Computed values

HSE06 run on Sn3AsO4F3 [R3] finished: computed bandgap = 4.29 eV
r2SCAN run on ScRh2PdB [P4/mmm] finished: elastic tensor component C11 = 370 GPa, elastic tensor component C12 = 131 GPa, elastic tensor component C13 = 107 GPa, elastic tensor component C33 = 370 GPa, elastic tensor component C44 = 58.5 GPa, elastic tensor component C66 = 95.4 GPa
GLLB-SC run on ordered Sn0.25Ge0.75Se2 [P-4] finished: electron effective mass m* = 0.52 m₀
r2SCAN run on Zr3IrGa3Ge2 [P-62m] finished: elastic tensor component C11 = 150 GPa, elastic tensor component C12 = 133 GPa, elastic tensor component C13 = 117 GPa, elastic tensor component C33 = 231 GPa, elastic tensor component C44 = 50.1 GPa
r2SCAN run on TmB2C2 [P4/mbm] finished: real relative permittivity (n² − k²) at 633 nm = 0.99, ε2 at 633 nm = 6.3
PBEsol+D3(BJ) run on RbGaGeBr2Cl4 [C2] (remark: doubtful) finished: direction-averaged hole mass mh (harmonic mean) = 3.688 m₀
the Wannier-Mott model (on r2SCAN's masses and permittivity) run on SrHg3Ti4O12 [R-3] (remark: by the Wannier-Mott model) finished: computed electron–hole binding energy counted in the optical gap E_opt = 0.21 eV
r2SCAN run on Pd8AlBi2 [C2/m] finished: electric field gradient Vzz at Al = -1.34 ×10²¹ V/m², ηQ(Al) = 0.42, size of the Al NMR quadrupolar coupling CQ = 4.74 MHz, maximum aluminum nuclear quadrupole resonance (NQR) frequency = 1.38 MHz, electric field gradient Vzz at Bi = -14.8 ×10²¹ V/m², ηQ(Bi) = 0.42
r2SCAN run on YIn5As6 [Cm] finished: enthalpy of formation = -0.50 eV per atom
r2SCAN run on Cs2HgPb [Cmcm] finished: volume per atom = 48.0 Å³ per atom
r2SCAN run on MgHfNiPt [F-43m] finished: bare intraband plasma frequency ħω_p = 4.09 eV, lowest of the three principal unscreened plasma energies = 3.98 eV, lowest-energy plasmon = 14.08 eV, localized surface plasmon resonance quality factor −ε1/ε2 at 633 nm = 0.22, αs (opaque sample) = 39 %, light transmittance τv of a 10 nm layer = 44 %
HSE06 run on thoreaulite (SnTa2O6), Ta_Sn defect (remark: further charges may be stable) finished: transition level ε(+2/+3) measured from the VBM = 1.28 eV, transition level ε(+2/+3) measured down from the CBM = 1.75 eV, transition level ε(+1/+2) measured from the VBM = 2.27 eV, transition level ε(+1/+2) measured down from the CBM = 0.77 eV
HSE06 run on Na3As-type rubidium antimonide, Se_Sb defect finished: transition level ε(0/+1) measured from the VBM = 0.63 eV, transition level ε(0/+1) measured down from the CBM = 0.02 eV
r2SCAN run on Fe5N [P2/m] finished: largest atomic magnetic moment = 3.13 μ_B, μ0M = 2.38 T, magnitude of the spin polarization at the Fermi level = 58 %, ferromagnetic stabilization energy relative to the lowest competing magnetic order = 23 meV per magnetic atom
r2SCAN run on K2RuW3O12 [R-3m] finished: E_coh with spin-orbit coupling = 5.70 eV per atom
r2SCAN with hybrid band edges run on 4H-SiC/a-Hf0.6Ti0.4O2 interface (remark: a learned potential made the glass) finished: valence-band offset ΔEv (barrier for holes) = 1.967 eV